## Zr2Fe2Ir2GaAl (space group P-4m2)
r²SCAN results
remark: metallic, and in good metals electrons carry most of the heat
bulk over shear modulus: 2.79
longitudinal sound speed: 4.93 km/s
transverse sound speed: 2.43 km/s
mean sound speed: 2.73 km/s
Debye temperature: 326 K
minimum lattice thermal conductivity: 0.88 W/(m K)

## Bi2In6Ir (space group No. 38)
r2SCAN+rVV10 results
remark: metallic, and in good metals electrons carry most of the heat
bulk over shear modulus: 3.45
longitudinal sound speed: 3.06 km/s
transverse sound speed: 1.40 km/s
mean sound speed: 1.58 km/s
Debye temperature: 160 K
minimum lattice thermal conductivity: 0.38 W/(m K)

## Co4Ga3Nb (space group No. 166)
r²SCAN results
remark: metallic, and in good metals electrons carry most of the heat
bulk over shear modulus: 2.26
longitudinal sound speed: 5.71 km/s
transverse sound speed: 3.01 km/s
mean sound speed: 3.37 km/s
Debye temperature: 434 K
minimum lattice thermal conductivity: 1.2 W/(m K)

## IrNiTi4 (space group No. 123)
r²SCAN results
remark: metallic, and in good metals electrons carry most of the heat
bulk over shear modulus: 2.10
longitudinal sound speed: 5.82 km/s
transverse sound speed: 3.14 km/s
mean sound speed: 3.51 km/s
Debye temperature: 425 K
minimum lattice thermal conductivity: 1.1 W/(m K)

## Bi2O3 (space group No. 60)
r²SCAN results
bulk over shear modulus: 1.36
longitudinal sound speed: 2.67 km/s
transverse sound speed: 1.63 km/s
mean sound speed: 1.80 km/s
Debye temperature: 205 K
minimum lattice thermal conductivity: 0.49 W/(m K)
expt.: Bi2O3 (α, P21/c): Debye temperature 316 K

## AgCsO6P2 (space group No. 14)
r²SCAN results
bulk over shear modulus: 2.75
longitudinal sound speed: 3.67 km/s
transverse sound speed: 1.82 km/s
mean sound speed: 2.04 km/s
Debye temperature: 238 K
minimum lattice thermal conductivity: 0.63 W/(m K)

## Cu2Mn3O24P6Sn (space group No. 1)
r2SCAN+U results
bulk over shear modulus: 2.64
longitudinal sound speed: 6.99 km/s
transverse sound speed: 3.50 km/s
mean sound speed: 3.93 km/s
Debye temperature: 511 K
minimum lattice thermal conductivity: 1.5 W/(m K)

## AgCY2 (space group No. 166)
r²SCAN results
remark: metallic, and in good metals electrons carry most of the heat
bulk over shear modulus: 1.99
longitudinal sound speed: 4.61 km/s
transverse sound speed: 2.53 km/s
mean sound speed: 2.82 km/s
Debye temperature: 304 K
minimum lattice thermal conductivity: 0.70 W/(m K)

## Hf4TaC5 (space group I4/m)
r²SCAN results
remark: metallic, and in good metals electrons carry most of the heat
bulk over shear modulus: 1.25
longitudinal sound speed: 6.48 km/s
transverse sound speed: 4.03 km/s
mean sound speed: 4.44 km/s
Debye temperature: 575 K
minimum lattice thermal conductivity: 1.5 W/(m K)

## AgRh3Sc4 (space group No. 123)
r²SCAN results
remark: metallic, and in good metals electrons carry most of the heat
bulk over shear modulus: 2.43
longitudinal sound speed: 5.22 km/s
transverse sound speed: 2.69 km/s
mean sound speed: 3.01 km/s
Debye temperature: 346 K
minimum lattice thermal conductivity: 0.88 W/(m K)

## C8H16CuN8Ni (space group P-1)
r2SCAN+rVV10 results
bulk over shear modulus: 2.06
longitudinal sound speed: 3.65 km/s
transverse sound speed: 1.98 km/s
mean sound speed: 2.21 km/s
Debye temperature: 313 K
minimum lattice thermal conductivity: 0.96 W/(m K)

## Ca3Ni4Al7 (space group C2/m)
r²SCAN results
remark: metallic, and in good metals electrons carry most of the heat
bulk over shear modulus: 1.87
longitudinal sound speed: 6.18 km/s
transverse sound speed: 3.45 km/s
mean sound speed: 3.84 km/s
Debye temperature: 444 K
minimum lattice thermal conductivity: 1.1 W/(m K)

## wurtz-stannite Cu2HgS4Si
r²SCAN results
bulk over shear modulus: 2.62
longitudinal sound speed: 4.79 km/s
transverse sound speed: 2.41 km/s
mean sound speed: 2.70 km/s
Debye temperature: 300 K
minimum lattice thermal conductivity: 0.75 W/(m K)

## MnNTi3 (space group No. 63)
r²SCAN results
remark: metallic, and in good metals electrons carry most of the heat
bulk over shear modulus: 1.82
longitudinal sound speed: 6.67 km/s
transverse sound speed: 3.75 km/s
mean sound speed: 4.17 km/s
Debye temperature: 520 K
minimum lattice thermal conductivity: 1.4 W/(m K)

## CaLaZn3 (space group Cmcm)
r²SCAN results
remark: metallic, and in good metals electrons carry most of the heat
bulk over shear modulus: 2.57
longitudinal sound speed: 3.51 km/s
transverse sound speed: 1.78 km/s
mean sound speed: 1.99 km/s
Debye temperature: 205 K
minimum lattice thermal conductivity: 0.47 W/(m K)

## rock salt IK
r2SCAN+rVV10 results
bulk over shear modulus: 1.95
longitudinal sound speed: 2.71 km/s
transverse sound speed: 1.50 km/s
mean sound speed: 1.67 km/s
Debye temperature: 142 K
minimum lattice thermal conductivity: 0.26 W/(m K)
expt.: longitudinal speed of sound 2.498 km/s (rock salt, single crystal, 300 K, Hill average of single-crystal constants, ultrasonic pulse), transverse speed of sound 1.382 km/s (rock salt, single crystal, 295 K, Hill average of single-crystal constants, ultrasonic pulse), Debye temperature 132 K (limit as T approaches 0 K)